Calculated properties

crystal & space group & theory & remark & formation enthalpy [eV/atom] & experimental value \\
\hline
CuRh$_{2}$Y$_{3}$ & #123 & DFT-r2SCAN & - & -0.7 & - \\
Al$_{2}$Ca$_{5}$ & #166 & DFT-r2SCAN & - & -0.2 & - \\
Sr4O3 & Pm-3m & DFT-r2SCAN & - & -2.4 & - \\
In$_{3}$B$_{2}$NAs$_{4}$ & #44 & DFT-PBEsol & - & 0.3 & - \\
AuRu$_{6}$Nb$_{5}$ & #71 & DFT-r2SCAN & - & -0.2 & - \\
Hg$_{3}$Ca$_{5}$ & #140 & DFT-r2SCAN & - & -0.5 & formation enthalpy -360 kJ/mol (298 K, Knudsen effusion mass spectrometry) \\
Pt$_{3}$Ti$_{2}$ZrGeSi$_{2}$ & #8 & DFT-PBEsol & - & -1.0 & - \\
Ti$_{4}$Zn$_{3}$LaO$_{12}$ & #204 & r2SCAN+U & - & -2.9 & - \\
In$_{3}$AlAs$_{3}$Bi & #160 & DFT-r2SCAN & - & -0.3 & - \\
Zn$_{2}$Pb$_{3}$Te$_{5}$ & #119 & DFT-HSE06 & - & -0.3 & - \\
Ga$_{2}$ZnV & #119 & DFT-r2SCAN & - & -0.2 & - \\
RhTiHf$_{2}$ & #123 & r2SCAN+rVV10 & doubtful: it includes the strain energy of another functional's geometry & -0.5 & - \\
BiPdBaO$_{6}$ & #149 & LAK & doubtful: it includes the strain energy of another functional's geometry & -1.2 & - \\
AlAgSiTe$_{2}$Se$_{2}$ & #1 & WC & doubtful: it includes the strain energy of another functional's geometry & -0.3 & - \\
Co$_{7}$Mn$_{9}$ & #221 & DFT-r2SCAN & - & -0.1 & - \\
FrLiN$_{2}$H$_{4}$ & #180 & DFT-r2SCAN & - & -0.5 & - \\